Zr4BN2 (space group Cmcm) | r2SCAN meta-GGA | unit cell volume 399.3 Å³ | number of formula units Z 4
MgCu2 (space group I4/mmm) | PET-OMat-S (machine-learned potential) | unit cell volume 84.72 Å³ | number of atoms in the cell 6
Cl₂H₅N (space group Imm2) | rev-vdW-DF2 | unit cell volume 219.1 Å³ | number of atoms in the cell 16
NiRu₅ (space group P6̄m2) | DFT (PBEsol) | unit cell volume (Z = 1) 77.49 Å³
Cd2ZnS3 (space group I4/mmm) | SevenNet-l3i5 (machine-learned potential) | unit cell volume (12 atoms) 235.1 Å³ | volume per atom 19.59 Å³
InRbTe₂ (space group I4/mcm) | DFT (PBE) | unit cell volume (Z = 4) 618.2 Å³
Ba₂CaPd (space group Pnna) | r2SCAN meta-GGA | unit cell volume (16 atoms) 731.5 Å³
HgMgTe₂ (space group R3̄m) | DFT (PBEsol) | unit cell volume (hexagonal axes) 322.2 Å³ | number of formula units Z 3 | volume per atom 26.85 Å³
GeIn₂SnTe₆ (space group P31m) | rVV10 | unit cell volume 342.0 Å³ | number of formula units Z 1
In₂SSb₂Se (space group Pm) | HSE06+D3 | unit cell volume 195.1 Å³ | number of formula units Z 1
Lu (space group P6₃/mmc) | BLYP | unit cell volume (2 atoms) 59.86 Å³
bcc Ag | DFT-LDA | unit cell volume (2 atoms) 32.53 Å³
Ga₆LiPd (space group P4/mmm) | MACE-MPA-0 (machine-learned potential) (remark: doubtful: it relaxed to a cell whose proportions differ from the given one's by over 8%) | unit cell volume 152.9 Å³ | number of formula units Z 1
In3Se2S2 (space group C2/m) | MACE-MPA-0 (machine-learned potential) | unit cell volume (14 atoms) 364.8 Å³
Al₄FeSi (space group I4/mcm) | r2SCAN meta-GGA | unit cell volume (Z = 4) 358.3 Å³
Ba₃Ge₄Te (space group I4/mcm) | HSEsol | unit cell volume 1037 Å³ | number of formula units Z 4
S₂Sc₂Se (space group I4̄m2) | PET-OMAD-S (machine-learned potential) | unit cell volume (10 atoms) 235.4 Å³ | volume per atom 23.54 Å³
AgRu2 (space group P63/mmc) | MACE-MPA-0 (machine-learned potential) | unit cell volume (6 atoms) 90.03 Å³
CsO₃Ru (space group R3̄m) | DFT (PBEsol) | unit cell volume (hexagonal axes) 500.9 Å³ | number of atoms in the cell 30
AsLi₃ (space group P6₃/mmc) | r2SCAN meta-GGA | unit cell volume 127.6 Å³ | number of formula units Z 2
B₂BaS₄ (space group Cc) | r2SCAN+rVV10 | unit cell volume (Z = 4) 586.9 Å³
MoN₈Sc₄W (space group F222) | r2SCAN+SOC | unit cell volume 721.3 Å³ | number of formula units Z 4
HLiTe (space group Pmc2₁) | MACE-MPA-0 (machine-learned potential) | unit cell volume 277.2 Å³ | number of formula units Z 4
YTiCdSi2 (space group P3m1) | DFT (PBEsol) | unit cell volume 103.2 Å³ | number of formula units Z 1